Computed values

2H-silicon carbide in P63mc, silver at an interstitial site by the study of a defect (r2SCAN, against HSE06's band edges) → ΔHf of the defect at EF = E_VBM + Eg/2 in its most favorable growth limit 9.88 eV, midgap interstitial formation energy E_form relative to the elemental phase 9.88 eV